Formula & Symmetry & System & Functional & Result \\
\hline
hexagonal CrSi2 & - & holes & HSE06 + spin-orbit coupling & highest power factor over relaxation time (300 K) 15 ×10¹⁰ W/(m K² s); highest power factor over relaxation time (600 K) 39 ×10¹⁰ W/(m K² s); highest power factor over relaxation time (900 K) 59 ×10¹⁰ W/(m K² s) \\
tetragonal Mg2ZrAl & P4/mmm & - & r2SCAN & colour CIELAB (L*) 77; colour CIELAB (a*) 3; colour CIELAB (b*) 4; colour CIELAB (C*) 5 \\